Computed values

With r2SCAN, we obtain for rhombohedral strontium orthoborate (space group R-3c) an explicit (electron-phonon) part of the temperature derivative of the energy gap at 300 K of -1.16 meV/K, a fixed-lattice el-ph contribution to ΔEg(ZPR) of -596 meV and an explicit electron-phonon contribution to the Eg shift at 300 K (zero-point plus thermal) of -805 meV. Calculations on tetragonal copper cadmium germanium sulfide (space group I-42m) with r2SCAN yield a temperature derivative of the energy gap at 300 K of -0.24 meV/K, a zero-point renormalization of the band gap of -80 meV, a vibrational correction to the energy gap at 300 K including zero-point motion of -116 meV, a temperature-induced bandgap shift from 0 K to 300 K of -36 meV and an average ion-clamped dielectric constant of 8.10. Calculations on orthorhombic InAlN2 (space group Pmc21) with r2SCAN yield a dE_g/dT due to thermal expansion at 300 K of -0.04 meV/K, a lattice expansion contribution to the zero-point renormalization of the band gap of -32 meV and a lattice-expansion term of the band-gap renormalisation at 300 K of -35 meV.